formula & space group & theory & result \\
\hline
trigonal MgSrO$_2$ & P3$_1$21 & rigid-ion Morse (force field) & unit cell volume 189.1 Å³; number of atoms in the cell 12 \\
ZrGe2 & P6222 & r2SCAN+SOC & volume of the unit cell 162.9 Å³; number of formula units Z 3 \\
Cs2FI & R-3m & GGA-PBE & volume of the unit cell (hexagonal axes) 502.3 Å³; number of formula units Z 3 \\
tetragonal InTa$_2$ & I4/mmm & AM05 & unit cell volume 112.1 Å³; number of formula units Z 2 \\
C40 TaSi$_2$ & P6$_4$22 & BEEF-vdW & unit cell volume (Z = 3) 131.2 Å³; volume per atom 14.58 Å³ \\
monoclinic FeSrGe$_2$O$_6$ & C2/c & r2SCAN+U & unit cell volume (Z = 4) 512.8 Å³; volume per atom 12.82 Å³ \\
tetragonal Nb$_5$Sr$_2$O$_9$ & P4/mmm & r²SCAN & volume of the conventional unit cell (Z = 1) 207.4 Å³ \\
Mg4Cl3FAt4 & I-42m & HSE06+D3 & cell volume 666.1 Å³; number of atoms in the cell 24; volume per atom 27.76 Å³ \\
Sr2CaTi3O9 & P4/mmm & r²SCAN & cell volume V (15 atoms) 176.4 Å³; volume per atom 11.76 Å³ \\
Cu6SeS5 & Cm & MACE-MPA-0 (machine-learned potential) & unit-cell volume 422.4 Å³; number of atoms in the cell 24; volume per atom 17.60 Å³ \\
tetragonal ZnO & P4$_2$/mnm & BLYP & volume of the conventional unit cell (Z = 4) 105.4 Å³ \\
tetragonal Rh$_2$Ru$_2$SrB$_4$ & P$\bar{4}$ & r²SCAN & volume of the conventional unit cell 228.2 Å³; number of formula units Z 2 \\
Hf4NiAs & P4/mcc & r²SCAN & volume of the conventional unit cell (12 atoms) 222.2 Å³ \\
tetragonal YLaPo$_2$ & P4/mmm & r2SCAN+rVV10+SOC & cell volume (4 atoms) 135.4 Å³; volume per atom 33.85 Å³ \\
hexagonal Sc$_2$H$_3$P$_3$O$_9$ & P6$_3$/m & GGA-PBE & cell volume V (34 atoms) 493.2 Å³ \\
orthorhombic SnCd$_2$PbSe$_4$ & Pmmm & PET-OMAD-S (machine-learned potential) & unit cell volume (Z = 1) 198.3 Å³ \\